First-principles data

Formula	Space group	Method	Result
rhombohedral SnGe2Sb2Te6	R3m	r2SCAN+rVV10	cell volume (hexagonal axes) 1013 Å³; number of formula units Z 3; volume per atom 30.70 Å³
trigonal Ba2Au	P-3m1	PET-OMat-S (machine-learned potential)	unit cell volume (Z = 1) 159.9 Å³
tetragonal CaY2Cu	P4/mmm	PBEsol	conventional cell volume (4 atoms) 111.2 Å³
bcc niobium	-	r2SCAN+D3(BJ)-ATM	conventional cell volume (2 atoms) 35.59 Å³
tetragonal VTiCN	P4/mmm	GFN1-xTB (tight binding)	volume of the conventional unit cell 35.15 Å³; number of atoms in the cell 4
In2AlN3	P3m1	r2SCAN	unit cell volume (6 atoms) 83.02 Å³; volume per atom 13.84 Å³
monoclinic RbScP2S7	C2	r2SCAN+rVV10	cell volume V (22 atoms) 544.9 Å³; volume per atom 24.77 Å³
BaSrHf2O6	R3m	PBEsol	unit cell volume (hexagonal axes) 423.6 Å³; number of atoms in the cell 30
orthorhombic magnesium orthosilicate	Cmc2_1	r2SCAN	conventional cell volume 242.7 Å³; number of formula units Z 4; volume per atom 8.669 Å³
orthorhombic MoV3C4	Pmm2	GFN1-xTB (tight binding)	unit cell volume (Z = 1) 88.85 Å³
monoclinic Sc3Au2Zn2In2	Cm	PBEsol	conventional cell volume 338.4 Å³; number of formula units Z 2; volume per atom 18.80 Å³
orthorhombic Hf2CrN	Immm	LDA	unit cell volume (Z = 2) 115.1 Å³
tetragonal Sc5Mg2Cu2In	P4/mbm	r2SCAN	unit cell volume 435.2 Å³; number of formula units Z 2
tetragonal In4SiCS2	I-42m	PBEsol	unit cell volume (Z = 2) 374.8 Å³; volume per atom 23.42 Å³
rhombohedral cesium dititanate	R32	r2SCAN	unit-cell volume (hexagonal axes, Z = 3) 639.4 Å³
CsRbH4As2	Pm	BLYP	unit-cell volume (8 atoms) 230.4 Å³; volume per atom 28.81 Å³